First-principles data

Task: estimate the r²SCAN result for CaGa$_3$(BO$_3$)$_4$ (R32).
Answer: conventional cell volume (hexagonal axes, Z = 3) 582.6 Å³

Task: estimate the LDA result for YMgGa (P4/nmm).
Answer: volume of the unit cell 129.3 Å³, number of atoms in the cell 6 and volume per atom 21.55 Å³

Q: What does LDA give for Zr8In (I4/mmm)?
A: The unit-cell volume (Z = 2) is 385.2 Å³.

Task: estimate the GGA-PBE result for Sr2HfSnO6 (P4/mmm).
Answer: cell volume (Z = 1) 140.4 Å³

Q: What does r²SCAN give for NaCdAs (P4/nmm)?
A: The volume of the unit cell (Z = 2) is 141.5 Å³ and the volume per atom is 23.59 Å³.

Q: What does WC give for AuInSn (F$\bar{4}$3m)?
A: The unit cell volume is 292.6 Å³, the number of formula units Z is 4 and the volume per atom is 24.39 Å³.

Q: What does SCAN give for pyrochlore La2Hf2O7 (Fd-3m)?
A: The volume of the conventional unit cell is 1238 Å³ and the number of atoms in the cell is 88.

Task: estimate the TM result for rock-salt InN (Fm-3m).
Answer: volume of the conventional unit cell (8 atoms) 101.3 Å³ and volume per atom 12.66 Å³

Task: estimate the r²SCAN result for AgCu$_5$P (P4/mmm).
Answer: cell volume (Z = 1) 92.57 Å³

Q: What does GGA-PBE give for CaFe$_2$P$_2$ (I4/mmm)?
A: The unit cell volume (Z = 2) is 145.5 Å³.

Task: estimate the r²SCAN+rVV10 result for ZnRe2O8·4H2O (P-1).
Answer: unit-cell volume (23 atoms) 251.8 Å³

Task: estimate the r²SCAN result for Na3HgTl (R3m).
Answer: cell volume (hexagonal axes) 388.1 Å³ and number of atoms in the cell 15